Computed values

| Formula | Space group | Theory | Result |
|---|---|---|---|
| Y<sub>4</sub>AuSeS<sub>2</sub> | P2/m | r²SCAN | Fermi-level DOS including spin-orbit effects 0.52 per eV per atom |
| Nb<sub>3</sub>V<sub>3</sub>Sn<sub>2</sub> | Pmm2 | r²SCAN | Fermi-level DOS including spin-orbit effects 0.95 per eV per atom |
| CaAu<sub>2</sub>Al<sub>3</sub> | C2/m | r²SCAN | Fermi-level DOS including spin-orbit effects 0.38 per eV per atom |
| Ba<sub>3</sub>Fe<sub>2</sub>PtO<sub>9</sub> | C2/m | r²SCAN | Fermi-level DOS including spin-orbit effects 0.32 per eV per atom |
| Y<sub>5</sub>Ir<sub>2</sub>Sb | I4/mcm | r²SCAN | Fermi-level DOS including spin-orbit effects 0.74 per eV per atom |
| PdPt<sub>2</sub>Te<sub>4</sub> | C2/m | r²SCAN | Fermi-level DOS including spin-orbit effects 0.42 per eV per atom |
| Zn<sub>2</sub>SnAs<sub>3</sub> | Cc | r²SCAN+rVV10 | Fermi-level DOS including spin-orbit effects 0.35 per eV per atom |
| La<sub>2</sub>RuSn<sub>2</sub> | C2/m | r²SCAN | Fermi-level DOS including spin-orbit effects 0.77 per eV per atom |
| ZrTe<sub>3</sub> | P2<sub>1</sub>/m | r²SCAN+rVV10 | Fermi-level DOS including spin-orbit effects 0.27 per eV per atom |
| SrIr<sub>2</sub>Al<sub>10</sub> | Cmcm | r²SCAN | Fermi-level DOS including spin-orbit effects 0.14 per eV per atom |
| HfZrRh | Cmcm | r²SCAN | Fermi-level DOS including spin-orbit effects 0.69 per eV per atom; cohesive energy with SOC 6.24 eV per atom |
| Mg<sub>3</sub>Pt<sub>4</sub>Si<sub>2</sub> | C2/m | r²SCAN | Fermi-level DOS including spin-orbit effects 0.27 per eV per atom; cohesive energy with SOC 4.64 eV per atom |
| ScHfAu4 | P4/mmm | r²SCAN | Fermi-level DOS including spin-orbit effects 0.21 per eV per atom |
| Pd2SnGe | Pmn21 | r²SCAN | Fermi-level DOS including spin-orbit effects 0.26 per eV per atom |
| Hf3NbMn4 | Pmmm | r²SCAN | Fermi-level DOS including spin-orbit effects 0.85 per eV per atom; cohesive energy with SOC 4.66 eV per atom |
| Sc<sub>2</sub>MgHf | R-3m | r²SCAN | Fermi-level DOS including spin-orbit effects 0.77 per eV per atom; cohesive energy with SOC 3.91 eV per atom |
| BaMg<sub>2</sub>Tl<sub>2</sub> | I4/mmm | r²SCAN | Fermi-level DOS including spin-orbit effects 0.49 per eV per atom |
| Nb7W | I4/mmm | r²SCAN | Fermi-level DOS including spin-orbit effects 1.22 per eV per atom; cohesive energy with SOC 6.51 eV per atom |
| Co<sub>6</sub>Sn<sub>4</sub>B | P6<sub>3</sub>/mmc | r²SCAN | Fermi-level DOS including spin-orbit effects 0.37 per eV per atom |
| YPtAuGa<sub>2</sub> | P4/nmm | r²SCAN | Fermi-level DOS including spin-orbit effects 0.47 per eV per atom |
| U3Ir3Sb4 | I-43d | r²SCAN | Fermi-level DOS including spin-orbit effects 0.62 per eV per atom |
| La<sub>2</sub>AuGa<sub>3</sub> | Fmmm | r²SCAN | Fermi-level DOS including spin-orbit effects 0.66 per eV per atom |
| NiCuAuZn | F-43m | r²SCAN | Fermi-level DOS including spin-orbit effects 0.41 per eV per atom |
| BaSrPt | P3m1 | r²SCAN+rVV10 | Fermi-level DOS including spin-orbit effects 0.37 per eV per atom |